Simulation summary

Calculations on rhombohedral ordered Mg0.5Cd0.5S0.75Te0.25 [R3m] with r²SCAN yield a cell volume V (hexagonal axes, 24 atoms) of 637.2 Å³. Calculations on orthorhombic Bi2Sn3Se6 [Cmcm] with r²SCAN yield a cell volume V of 1269 Å³ and a number of formula units Z of 4. Calculations on trigonal GeP [P-3m1] with r²SCAN+D3(BJ) (remark: doubtful: it relaxed to a cell whose proportions differ from the given one's by over 8%) yield a cell volume V of 85.58 Å³ and a number of atoms in the cell of 4. Calculations on monoclinic Co3Pt2Cu [C2/m] with EAM (force field) yield a cell volume V of 146.3 Å³, a number of atoms in the cell of 12 and a volume per atom of 12.19 Å³. With r²SCANh, we obtain for monoclinic Zn2Sn2AsP3 [C2] a cell volume V of 370.4 Å³ and a number of formula units Z of 2. With SevenNet-0 (machine-learned potential), we obtain for IrPtSi2 [Pmn21] a cell volume V (Z = 2) of 120.0 Å³. Calculations on CrRu8 [I4/mmm] with GGA-PBEsol yield a cell volume V of 237.3 Å³ and a number of formula units Z of 2. Calculations on tetragonal LaSbTe [P4/nmm] with r²SCAN+D4 yield a cell volume V (6 atoms) of 187.1 Å³. Calculations on rhombohedral ordered Mg0.2Cd0.4Zn0.4Te [R3m] with LDA yield a cell volume V (hexagonal axes) of 926.8 Å³ and a number of atoms in the cell of 30. Calculations on cubic ZrV3Ru4 [Im-3m] with SevenNet-0 (machine-learned potential) yield a cell volume V (16 atoms) of 236.7 Å³. Calculations on kermesite (Sb2OS2) [P-1] with r²SCAN+rVV10 yield a cell volume V (Z = 4) of 445.2 Å³. Calculations on trigonal VNbMo4 [P-3m1] with GGA-PBEsol yield a cell volume V of 91.41 Å³, a number of formula units Z of 1 and a volume per atom of 15.23 Å³. Calculations on Cs3RbAuI2Cl [Pm] with GGA-PBEsol yield a cell volume V (8 atoms) of 379.3 Å³ and a volume per atom of 47.41 Å³. Calculations on ceria (CeO2) with PBE0 yield a cell volume V of 157.1 Å³, a number of atoms in the cell of 12 and a volume per atom of 13.09 Å³. With rMS-RPBEl, we obtain for tetragonal Ni5GaAs [P4/mmm] a cell volume V (7 atoms) of 83.56 Å³ and a volume per atom of 11.94 Å³. Calculations on hexagonal LiZn3 [P63/mmc] with r²SCAN yield a cell volume V (Z = 2) of 110.4 Å³. With r²SCAN, we obtain for Zr3FeAl3Ge2 [P-62m] a cell volume V of 153.1 Å³, a number of formula units Z of 1 and a volume per atom of 17.01 Å³. Calculations on tetragonal CsNi30Be16As2 [P4/mmm] with r²SCAN yield a cell volume V (Z = 1) of 509.6 Å³. With r²SCAN+rVV10+SOC, we obtain for trigonal W4Se5Te3 [P3m1] a cell volume V of 268.9 Å³ and a number of formula units Z of 1. Calculations on Nb2WMo3 [Cmmm] with GGA-PBEsol yield a cell volume V (24 atoms) of 384.4 Å³. Calculations on trigonal ordered In0.375Ga0.625Se0.75S0.25 [P3m1] with PET-OMAD-S+D3(BJ) (machine-learned potential) yield a cell volume V (16 atoms) of 382.1 Å³. With GGA-PBEsol, we obtain for W2NbSb [P42/mmc] a cell volume V of 135.0 Å³, a number of atoms in the cell of 8 and a volume per atom of 16.87 Å³. With r²SCAN, we obtain for Rh4Be3Si [I4/mmm] a cell volume V (Z = 2) of 176.3 Å³. With r²SCAN+D3(BJ), we obtain for triclinic Al2Cl2IBr3 [P1] a cell volume V of 220.5 Å³ and a number of formula units Z of 1. With r²SCAN+rVV10, we obtain for ScAs3S6 [P1] a cell volume V (Z = 8) of 1969 Å³. With r²SCAN+U+rVV10, we obtain for trigonal RbGd2CuO4 [P-3m1] a cell volume V (8 atoms) of 133.4 Å³. Calculations on rhombohedral Ca3TiTa3N8 [R-3m] with r²SCAN yield a cell volume V (hexagonal axes, Z = 3) of 561.1 Å³ and a volume per atom of 12.47 Å³. Calculations on cubic ordered TiMnCoSn0.75Ge0.25 [P-43m] with HSE yield a cell volume V of 209.6 Å³ and a number of atoms in the cell of 16. Calculations on rhombohedral MgZr2N [R3m] with GGA-PBEsol yield a cell volume V (hexagonal axes, 12 atoms) of 212.9 Å³. Calculations on orthorhombic NaAuS2 [Pmmm] with r²SCAN yield a cell volume V (4 atoms) of 91.04 Å³ and a volume per atom of 22.76 Å³. Calculations on rhombohedral HfBeBi [R-3m] with r²SCAN yield a cell volume V (hexagonal axes) of 388.1 Å³ and a number of formula units Z of 6. With r²SCAN, we obtain for Mn5FeAl3B6 [Amm2] a cell volume V of 282.9 Å³, a number of formula units Z of 2 and a volume per atom of 9.430 Å³.